Simulation summary

## tetragonal Ir2MgPa2 [P4/mbm, No. 127]
DFT-r2SCAN results
L* value: 79
a* coordinate in CIELAB color space: -1
CIELAB b* (+ yellow, − blue): 4
CIELAB chroma: 4

## tetragonal CuPt4La2As3 [P-4m2, No. 115]
DFT-r2SCAN results
L* value: 73
a* coordinate in CIELAB color space: 2
CIELAB b* (+ yellow, − blue): 0.00
CIELAB chroma: 2

## La4RuZn [F-43m]
DFT-r2SCAN results
L* value: 83
a* coordinate in CIELAB color space: 0.00
CIELAB b* (+ yellow, − blue): 4
CIELAB chroma: 4

## tetragonal GaZrSc2 [P4/mmm, No. 123]
DFT-r2SCAN results
L* value: 77
a* coordinate in CIELAB color space: 2
CIELAB b* (+ yellow, − blue): 4
CIELAB chroma: 4